orthorhombic Li3MgZrNb3W4O24 in Pmm2 by r²SCAN → ρ_calc 6.21 g/cm^3, energy relative to competing phases 20 meV per atom, cohesive energy per atom 6.33 eV/atom
monoclinic Al2MoSe4 in C2/m by r²SCAN+rVV10 → ρ_calc 4.91 g/cm^3, energy relative to competing phases 214 meV per atom, cohesive energy per atom 4.13 eV/atom, electronic density of states at the Fermi level N(EF) 0.20 per eV per atom
melt-quenched amorphous tin zinc indium oxide (Zn/(Sn+Zn+In) = 0.3, In/(Sn+Zn+In) = 0.08) by r²SCAN+rVV10 (remark: a learned potential made the glass) → volumetric mass density 6.452 g/cm^3, elastic modulus (E) 118.151 GPa, cation coordination number (mean) 5.476, average bond length d_avg 2.064 angstrom, formation energy E_f -1.724 eV/atom
NiSn2Te3 in Cm by r²SCAN+rVV10 → ρ_calc 6.77 g/cm^3, energy relative to competing phases 33 meV per atom, cohesive energy per atom 3.47 eV/atom, electronic density of states at the Fermi level N(EF) 0.37 per eV per atom